DFT results

formula; space group; case; theory; result
orthorhombic Hg₃BeS₂Se₂; No. 42; (001) plane strained biaxially by +2%; GGA-PBEsol; lowest q = 0 optical phonon frequency ν_opt (minus sign if imaginary) 25.07 1/cm
In2SnSe4; C2/m; -; r²SCAN+rVV10; "single-crystal elastic constant C44 15.4 GPa; single-crystal elastic constant C55 20.5 GPa; single-crystal elastic constant C66 28.4 GPa; single-crystal elastic constant C15 2.6 GPa; single-crystal elastic constant C25 -11.0 GPa; single-crystal elastic constant C35 -4.0 GPa"
Ni3Cu; Pmmm; -; r²SCAN; mean atomic volume 10.7 Å^3/atom
CaCl₂(100) [Pnnm]/Ca₄As₂O(001) [I4/mmm] junction; -; -; r²SCAN+rVV10; "work of interfacial separation 0.32 J m-2; d_min (film–substrate) 2.69 Å; potential step due to the interface dipole 1.12 eV"